r2SCAN gives K24Ag7RhF48 in #2 a formation energy from the elements of -2.39 eV per atom. r2SCAN gives CsIF2 in P63/mmc a formation energy from the elements of -2.07 eV per atom. HSE06 predicts that Ba5Mg in #65 has a formation energy from the elements of 0.04 eV per atom. PBEsol gives PdBi2 in Fm-3m a formation energy from the elements of -0.28 eV per atom. r2SCAN gives RuRh4 in #87 a formation energy from the elements of 0.01 eV per atom. HSE06 predicts that YMnIr2Al in #119 (remark: not the ground state) has a formation energy from the elements of -0.74 eV per atom. r2SCAN gives Sc5TiAu6 in #71 a formation energy from the elements of -0.77 eV per atom. PBEsol gives Zr3Co2NiSi3 in #156 a formation energy from the elements of -0.50 eV per atom. PET-MAD-S 1.6+D3(BJ) (machine-learned potential) gives C4H5BrClN3 in #2 a formation energy from the elements of -0.21 eV per atom. MACE-MPA-0 (machine-learned potential) gives Al5Ga in #65 a formation energy from the elements of 0.01 eV per atom. r2SCAN predicts that Au3Ga in R3 (remark: doubtful: it includes the strain energy of another functional's geometry) has a formation energy from the elements of -0.07 eV per atom. r2SCAN predicts that Tc2Ge in #62 has a formation energy from the elements of 0.03 eV per atom. r2SCAN-L predicts that Y2AuGe in #38 has a formation energy from the elements of -0.91 eV per atom. r2SCAN predicts that SrTi2O5 in #59 has a formation energy from the elements of -3.39 eV per atom. r2SCAN gives perovskite-type SmRh3B a formation energy from the elements of -0.60 eV per atom. BLYP gives B2 CuZn a formation energy from the elements of -0.04 eV per atom. Measurements on it find a formation enthalpy of -24.1 kJ/mol (ordered).